{"formula": "VFeCoNi", "sg": "Pmmm", "xc": "DFT-r2SCAN", "orbital-resolved DOS at EF for V 3d (eV⁻¹ per V atom)": 0.49, "orbital-resolved DOS at EF for Fe 3d (eV⁻¹ per Fe atom)": 0.37, "orbital-resolved DOS at EF for Co 3d (eV⁻¹ per Co atom)": 0.51, "orbital-resolved DOS at EF for Ni 3d (eV⁻¹ per Ni atom)": 0.26}